We ran DD-r²SCANH with spin-orbit coupling on c-Zr3N4 (I-43d) (on the r2SCAN structure) and found that its calculated least direct gap is 1.50 eV. As measured, Zr3N4 (I-43d) has a band gap of 1.6 eV (cubic Th3P4 type, direct; spectroscopy combined with theory, soft X-ray spectroscopy).
We ran HSE06 on MgSr3Br8 (C222) and found that its calculated least direct gap is 5.61 eV and its calculated band gap with spin-orbit coupling is 5.57 eV.
When NdLaCs2Se4 (P2/m) is calculated with HSE06 (remark: 4f levels left out), the calculated least direct gap is 2.73 eV.
We ran HSE06 on In3CuP2S2 (P-4m2) and found that its calculated least direct gap is 1.02 eV, its calculated band gap with spin-orbit coupling is 1.02 eV and its calculated least direct gap with spin-orbit coupling is 1.02 eV.